Calculated properties

Au4HfSc (No. 123); r2SCAN; volume-normalised absorption cross-section of a small spherical particle in water over 400–700 nm: 12 μm²/μm³; volume-normalised absorption cross-section of a small spherical particle in water over 700–1350 nm: 5.1 μm²/μm³
Ag3SSe3V (No. 160), electrons; r2SCAN with spin–orbit coupling (remark: The undoped crystal's own electrons and holes change the coefficient by 10 μV/K or more up to 10¹⁹ per cm³ at 600 K and up to 10²⁰ at 900 K, and the second set's often at heavier doping and lower temperature too. Those values, of which some even have their sign reversed, hang on the gap, and on giving electrons and holes the same relaxation time. r2SCAN usually makes a gap too narrow. HSE06 gives these bands a gap of 1.53 eV; The electrons are so heavy that they may hop rather than move in bands, which the calculation assumes); max. power factor/τ (T = 300 K): 26 ×10¹⁰ W/(m K² s); max. power factor/τ (T = 600 K): 30 ×10¹⁰ W/(m K² s); max. power factor/τ (T = 900 K): 28 ×10¹⁰ W/(m K² s)
MnNi8 (No. 139); r2SCAN; principal component of the electric field gradient at the manganese site: -0.07 ×10²¹ V/m²; EFG asymmetry parameter η at the Mn site: 0.00; magnitude of the Mn quadrupole coupling constant: 0.541 MHz; Mn NQR frequency ν_NQR (highest line): 0.162 MHz
At3PZn3 (No. 6); r2SCAN+rVV10 shifted to the HSE06 gap; index of refraction at 589 nm along a principal axis tilted 24° from a: 2.76; nb(589 nm): 2.77; RI at 589 nm (24° from the c axis): 2.82
yellow-phase RbSnI3 (Pnma); r2SCAN+rVV10 shifted to the HSE06 gap; refractive index at 589 nm for light polarized along a: 2.47; nb(589 nm): 2.57; refractive index at 589 nm for light polarized along c: 2.48
LaPb2PtSi (No. 107); PBEsol; formation energy per atom: -0.47 eV/atom
V2W3Cr2 (R-3m); r2SCAN; imaginary part of the interband dielectric function at 0.5 eV: 60; imaginary part of the interband dielectric function at 0.75 eV: 44; imaginary part of the interband dielectric function at 1 eV: 48; imaginary part of the interband dielectric function at 1.25 eV: 40; imaginary part of the interband dielectric function at 1.5 eV: 34; imaginary part of the interband dielectric function at 2 eV: 29
Te2Y (No. 129); r2SCAN+rVV10; B0: 65 GPa
Ge40S21Te21Se18 glass; r2SCAN+rVV10 (remark: a learned potential made the glass); density d: 4.49 g cm⁻³
PtSbSn (No. 10); r2SCAN; lightness (L*): 77; a* (CIELAB colour): -2; b* value: -3; chroma C*: 4
MgO3V (No. 63); LAK; net magnetic moment μ: 0.20 Bohr magnetons per atom
Br4OW (No. 79), Br-on-O antisite; r2SCAN+rVV10 with HSE06 band edges; number of singly occupied orbitals in the +1 charge state: 0.00; number of singly occupied orbitals in the 0 charge state: 1